First-principles data

According to DFT (r2SCAN), a substitutionally disordered alloy of CuInxSc1−xO2 (x = 0.5) in R-3m has an alloy mixing energy E_mix of 15.4 meV atom⁻¹, an interaction parameter Ω of 0.246 eV per shared site, a mass density of 5.51 g/cm^3 and a relative volume of mixing ΔV_mix/V_Vegard of 0.3 %. At the DFT (r2SCAN) level, a substitutionally disordered alloy of MgxPt1−xS (x = 0.733) in Fm-3m (remark: The cell didn't keep the structure that is given, since its atoms lie 0.33 Å (rms) from their sites, so its values are those of a distorted form) shows an alloy mixing energy E_mix of 56.1 meV atom⁻¹, an interaction parameter Ω of 0.574 eV per shared site, a mass density of 4.69 g/cm^3 and a relative volume of mixing ΔV_mix/V_Vegard of 5.6 %. At the r2SCAN+rVV10 level, a substitutionally disordered alloy of Ca4Bi0.467Sb1.533O in I4/mmm shows an alloy mixing energy E_mix of 0.4 meV atom⁻¹, an interaction parameter Ω of 0.008 eV per shared site, a mass density of 4.30 g/cm^3 and a relative volume of mixing ΔV_mix/V_Vegard of 0.0 %. At the DFT (r2SCAN) level, a substitutionally disordered alloy of Pt3Ge0.5Ga0.5 in I4/mcm (remark: The cell didn't keep the structure that is given, since the atoms of one kind of site moved 0.10 Å together, so its values are those of a distorted form) shows an alloy mixing energy E_mix of -6.8 meV atom⁻¹, an interaction parameter Ω of -0.109 eV per shared site, a mass density of 18 g/cm^3 and a relative volume of mixing ΔV_mix/V_Vegard of 0.1 %. According to r2SCAN+rVV10, a substitutionally disordered alloy of MgSe1−xSx (x = 0.244) in F-43m has an alloy mixing energy E_mix of 4.0 meV atom⁻¹, an interaction parameter Ω of 0.043 eV per shared site, a mass density of 3.03 g/cm^3 and a relative volume of mixing ΔV_mix/V_Vegard of -0.1 %. According to DFT (r2SCAN), a substitutionally disordered alloy of YxZr1−xB2 (x = 0.75) in P6/mmm has an alloy mixing energy E_mix of 18.4 meV atom⁻¹, an interaction parameter Ω of 0.294 eV per shared site, a mass density of 5.28 g/cm^3 and a relative volume of mixing ΔV_mix/V_Vegard of -0.2 %. According to r2SCAN+rVV10, a random alloy of Sn0.485Ti0.515Se2 in P-3m1 has an alloy mixing energy E_mix of 50.0 meV atom⁻¹, an interaction parameter Ω of 0.601 eV per shared site, a mass density of 5.43 g/cm^3 and a relative volume of mixing ΔV_mix/V_Vegard of 1.7 %. At the DFT (r2SCAN) level, a substitutionally disordered alloy of Ag3Sn0.5Sb0.5 in Pmmn shows an alloy mixing energy E_mix of -1.4 meV atom⁻¹, an interaction parameter Ω of -0.023 eV per shared site, a mass density of 9.62 g/cm^3 and a relative volume of mixing ΔV_mix/V_Vegard of 0.0 %. According to r2SCAN+rVV10, a substitutionally disordered alloy of CdxMg1−xGeAs2 (x = 0.75) in I-42d has an alloy mixing energy E_mix of -0.2 meV atom⁻¹, an interaction parameter Ω of -0.005 eV per shared site, a mass density of 5.24 g/cm^3 and a relative volume of mixing ΔV_mix/V_Vegard of 0.0 %.